Task: estimate the DFT-PBEsol result for MgMnZn4Se6 in P-6.
Answer: volume of the unit cell 269.2 Å³ and number of atoms in the cell 12

Q: What does MACE-MPA-0 (machine-learned potential) give for Ba3La3AsP2Se3 in #8?
A: The volume of the unit cell (Z = 2) is 783.5 Å³.

Q: What does r²SCAN+U give for Sr3Fe2TiO9 in #164?
A: The cell volume V is 173.8 Å³, the number of formula units Z is 1 and the volume per atom is 11.59 Å³.

Q: What does DFT-PBE give for Mg3ZnS4 in P-43m?
A: The unit cell volume is 178.6 Å³ and the number of atoms in the cell is 8.

Q: What does MACE-MPA-0 (machine-learned potential) give for Ga3In2N5 in #166?
A: The volume of the unit cell (hexagonal axes, 30 atoms) is 329.4 Å³.

Task: estimate the DFT-PBEsol result for LaAlCN2O2 in #156.
Answer: unit cell volume 91.16 Å³, number of atoms in the cell 7 and volume per atom 13.02 Å³

Task: estimate the SevenNet-0 (machine-learned potential) result for K2BiSbF12 in #65.
Answer: unit cell volume (32 atoms) 586.7 Å³ and volume per atom 18.33 Å³

Q: What does revPBE+D3 give for tetragonal zircon bismuth vanadate?
A: The unit-cell volume is 347.0 Å³ and the number of formula units Z is 4.

Q: What does DFT-PBEsol give for Fe4PtNi3 in #12?
A: The unit cell volume is 183.8 Å³ and the number of atoms in the cell is 16.

Q: What does DFT-PBEsol give for Sr2AsCl in R-3m?
A: The cell volume V (hexagonal axes, 12 atoms) is 361.1 Å³ and the volume per atom is 30.10 Å³.

Q: What does PET-MAD-S 1.6 (machine-learned potential) give for BaSrF2I2 in #74 (remark: doubtful: it relaxed to a cell whose proportions differ from the given one's by over 8%)?
A: The unit cell volume is 676.9 Å³ and the number of formula units Z is 4.

Q: What does r²SCAN+D3 give for mercuric chloride in #62?
A: The unit cell volume is 322.8 Å³, the number of formula units Z is 4 and the volume per atom is 26.90 Å³.

Task: estimate the DFT-PBE result for Li2O in Pn-3m.
Answer: cell volume 72.66 Å³, number of atoms in the cell 6 and volume per atom 12.11 Å³

Task: estimate the r²SCAN+rVV10 result for trirutile-type nickel tantalate.
Answer: volume of the unit cell 201.4 Å³ and number of formula units Z 2

Task: estimate the DFT-PBEsol result for ZnTl2SnAs4 in #121.
Answer: volume of the conventional unit cell (Z = 2) 440.2 Å³ and volume per atom 27.51 Å³

Q: What does DFT-HSE06 give for W4Ta3ReSn4 in #38?
A: The cell volume (24 atoms) is 462.4 Å³ and the volume per atom is 19.27 Å³.